First-principles data

compound & symmetry & method & remark & result \\
\hline
InGeS$_{3}$ & C2/m, monoclinic & r²SCAN + spin-orbit coupling & The undoped crystal's own electrons and holes change the coefficient by 10 μV/K or more up to 10¹⁹ per cm³ at 900 K, and the second set's often at heavier doping and lower temperature too. Those values hang on the gap, and on giving electrons and holes the same relaxation time. r2SCAN usually makes a gap too narrow. HSE06 gives these bands a gap of 1.41 eV & intrinsic Seebeck coefficient at 600 K with DOS scattering -767 uV/K; intrinsic Seebeck coefficient at 900 K with DOS scattering -533 uV/K \\
CuNbO$_{3}$ & P2$_{1}$/c, monoclinic & HSE06 + spin-orbit coupling & - & intrinsic Seebeck coefficient at 900 K with DOS scattering -979 uV/K \\
CdI2-type ZrTe$_{2}$ & - & r²SCAN + spin-orbit coupling & The undoped crystal's own electrons and holes change the coefficient by 10 μV/K or more up to 10²⁰ per cm³ at 300 K, up to 10²¹ at 600 K and up to 10²¹ at 900 K, and the second set's often at heavier doping and lower temperature too. Those values, of which some even have their sign reversed, hang on the overlap, and on giving electrons and holes the same relaxation time. r2SCAN can close a real gap. HSE06 gives these bands no gap & intrinsic Seebeck coefficient at 300 K with DOS scattering 11 uV/K; intrinsic Seebeck coefficient at 600 K with DOS scattering 23 uV/K; intrinsic Seebeck coefficient at 900 K with DOS scattering 29 uV/K \\
SrIn$_{2}$ & P6$_{3}$/mmc, hexagonal & HSE06 + spin-orbit coupling & - & intrinsic Seebeck coefficient at 300 K with DOS scattering -6 uV/K \\
SnGe$_{2}$Si & I$\bar{4}$2d, tetragonal & r²SCAN + spin-orbit coupling & The undoped crystal's own electrons and holes change the coefficient by 10 μV/K or more up to 10¹⁸ per cm³ at 600 K and up to 10¹⁹ at 900 K, and the second set's often at heavier doping and lower temperature too. Those values, of which some even have their sign reversed, hang on the gap, and on giving electrons and holes the same relaxation time. r2SCAN usually makes a gap too narrow. HSE06 gives these bands a gap of 0.92 eV & intrinsic Seebeck coefficient at 300 K with DOS scattering 164 uV/K; intrinsic Seebeck coefficient at 600 K with DOS scattering 74 uV/K; intrinsic Seebeck coefficient at 900 K with DOS scattering 51 uV/K \\
YSe$_{2}$ & P2$_{1}$/c, monoclinic & r²SCAN + spin-orbit coupling & The undoped crystal's own electrons and holes change the coefficient by 10 μV/K or more up to 10¹⁹ per cm³ at 600 K and up to 10¹⁹ at 900 K, and the second set's often at heavier doping and lower temperature too. Those values hang on the gap, and on giving electrons and holes the same relaxation time. r2SCAN usually makes a gap too narrow. HSE06 gives these bands a gap of 0.54 eV & intrinsic Seebeck coefficient at 300 K with DOS scattering -227 uV/K; intrinsic Seebeck coefficient at 600 K with DOS scattering -96 uV/K; intrinsic Seebeck coefficient at 900 K with DOS scattering -31 uV/K \\
CaSn$_{4}$Se$_{5}$ & Immm, orthorhombic & r²SCAN + spin-orbit coupling & The undoped crystal's own electrons and holes change the coefficient by 10 μV/K or more up to 10¹⁸ per cm³ at 300 K, up to 10¹⁹ at 600 K and up to 10¹⁹ at 900 K, and the second set's often at heavier doping and lower temperature too. Those values hang on the gap, and on giving electrons and holes the same relaxation time. r2SCAN usually makes a gap too narrow. HSE06 gives these bands a gap of 0.23 eV & intrinsic Seebeck coefficient at 300 K with DOS scattering 201 uV/K; intrinsic Seebeck coefficient at 600 K with DOS scattering 126 uV/K; intrinsic Seebeck coefficient at 900 K with DOS scattering 91 uV/K \\
6R-CaSi2 & R-3m & HSE06 + spin-orbit coupling & - & intrinsic Seebeck coefficient at 600 K with DOS scattering -14 uV/K; intrinsic Seebeck coefficient at 900 K with DOS scattering -11 uV/K \\